Computed values

At the r2SCAN+rVV10 level, monoclinic iridium(III) bromide (IrBr<sub>3</sub>) (C2/m, no. 12) (at 300 K) shows a κ<sub>L</sub> of 6.5 W/(m K), a lattice contribution to thermal conductivity in the isotopically pure limit of 6.6 W/(m K), a phonon thermal conductivity for a grain size of 100 nm of 3.8 W/(m K), a phonon thermal diffusivity of 4.3 mm²/s, a volumetric specific heat at constant volume of 1.51 MJ/(m³ K) and a heat-capacity-weighted mean anharmonic linewidth relative to frequency (%) of 0.69. According to hybrid DFT (HSE06), a vacancy on the Nb sublattice (V<sub>Nb</sub>) in stibiocolumbite (NbSbO<sub>4</sub>) (remark: further charges may be stable) has a (-1/+3) thermodynamic transition level above the valence band edge of 1.11 eV, a (-1/+3) thermodynamic transition level below the conduction band edge of 2.62 eV, a (-3/-1) thermodynamic transition level above the valence band edge of 1.26 eV, a (-3/-1) thermodynamic transition level below the conduction band edge of 2.47 eV, a (-5/-3) thermodynamic transition level above the valence band edge of 1.62 eV and a (-5/-3) thermodynamic transition level below the conduction band edge of 2.11 eV. At the r2SCAN+rVV10 level, the Cu<sub>2</sub>ZnSiTe<sub>4</sub>(001) (I-42m)/AcOCl(001) (P4/nmm) interface shows an interface separation energy of 0.47 J/m², a shortest nearest-neighbor distance across the interface of 2.40 Å and a dipole-induced potential shift at the interface of 0.13 eV. At the DFT (r2SCAN) level, the (10-14) surface of LiTbSe2 (R-3m) (ending in LiTbSe2 over LiTbSe2, from the bulk band edges) (remark: 4f levels left out) shows a valence band maximum below the vacuum level of 5.23 eV. According to r2SCAN+rVV10, monoclinic C<sub>12</sub>H<sub>14</sub>CuN<sub>4</sub>O<sub>4</sub> (P2<sub>1</sub>, no. 4) has a stiffness matrix element C<sub>11</sub> of 32.4 GPa, a stiffness matrix element C<sub>12</sub> of 10.9 GPa, a stiffness matrix element C<sub>13</sub> of 22.4 GPa, a stiffness matrix element C<sub>22</sub> of 15.2 GPa, a stiffness matrix element C<sub>23</sub> of 16.1 GPa and a stiffness matrix element C<sub>33</sub> of 31.9 GPa. According to DFT (r2SCAN), tetragonal Zn<sub>4</sub>CdSe<sub>5</sub> (I-4m2, no. 119) (at 300 K) has a 100 × F<sub>cubic</sub>/F<sub>harmonic</sub> at classical thermal displacements of 21, a % of heat-carrying phonon scattering from 4ph processes of 18 and a coherence contribution to lattice thermal conductivity in percent of 2. According to DFT (r2SCAN), orthorhombic indium sulphide (In<sub>2</sub>S<sub>3</sub>) (Cmc2<sub>1</sub>, no. 36) has a n (E ∥ a) of 2.550, a refractive index for light polarized along the b axis of 2.318 and an index of refraction for c-polarized light of 2.615. Experiment gives In2S3 (γ, P-3m1) a refractive index of 2.84 (300 K, Sb-doped) and a refractive index of 3.06 (300 K, As-doped). According to r2SCAN+rVV10 with HSE06 band edges, a CoSi<sub>2</sub>(111) (Fm-3m) contact on In<sub>2</sub>Ge<sub>2</sub>O<sub>7</sub>(010) (C2/m) (remark: this method failed a lab check: a barrier's change between two metals on one substrate) has a φ<sub>Bn</sub> of -0.03 eV and a φ<sub>Bp</sub> of 3.91 eV.